First-principles data

Within r2SCAN meta-GGA, Sc2Mg2Ti (I4/mmm, no. 139) is found to have a η of the EFG at Ti of 0.02, a magnitude of the Ti quadrupole coupling constant of 7.70 MHz and a position of the highest-frequency peak in the titanium NQR spectrum of 1.65 MHz.
Within r2SCAN meta-GGA, La2CoGa6 (Fm-3m, no. 225) is found to have a η of the EFG at Ga of 0.13, a magnitude of the Ga quadrupole coupling constant of 3.32 MHz and a position of the highest-frequency peak in the gallium NQR spectrum of 1.67 MHz.